Calculated properties

DFT (PBEsol) predicts that CsKNa8Ba2 (space group P3m1) has a unit cell volume of 554.4 Å³ and a number of formula units Z of 1.
r2SCAN+rVV10 predicts that La3Si2I2 (space group Immm) has a unit cell volume of 450.7 Å³, a number of formula units Z of 2 and a volume per atom of 32.19 Å³.
DFT (r2SCAN) gives orthorhombic URe2 a unit cell volume of 429.1 Å³ and a number of formula units Z of 8.
DFT (r2SCAN) gives HfAu4Zn (space group C2/m) a unit cell volume of 209.6 Å³ and a number of formula units Z of 2.
PET-OMat-S (machine-learned potential) predicts that InAlB2N4 (space group Pm) has a unit cell volume of 83.77 Å³, a number of formula units Z of 1 and a volume per atom of 10.47 Å³.
SevenNet-l3i5 (machine-learned potential) predicts that magnesium cadmium zinc oxide (MgCdZn2O4) (space group P3m1) has a unit cell volume of 107.6 Å³, a number of atoms in the cell of 8 and a volume per atom of 13.46 Å³.
HSE06+D3 predicts that Ga3W2Se7 (space group P-6) has a unit cell volume of 530.6 Å³, a number of formula units Z of 2 and a volume per atom of 22.11 Å³.
PET-OMat-S (machine-learned potential) predicts that MnFe2Si (space group Fm-3m) has a unit cell volume (Z = 4) of 173.7 Å³.
DFT (PBEsol) gives Ca2LaCP (space group P4mm) a unit cell volume of 122.8 Å³ and a number of atoms in the cell of 5.
rVV10 gives HfWS2Se2 (space group P-3m1) a unit cell volume (Z = 1) of 131.4 Å³ and a volume per atom of 21.91 Å³.
DFT (PBE) predicts that magnesium zinc bromide (MgZnBr4) (space group Cmmm) has a unit cell volume of 331.2 Å³ and a number of formula units Z of 2.
DFT (PBEsol) gives hafnium vanadium sulfide (HfV3S6) (space group R-3) a unit cell volume (hexagonal axes) of 1099 Å³, a number of formula units Z of 6 and a volume per atom of 18.31 Å³.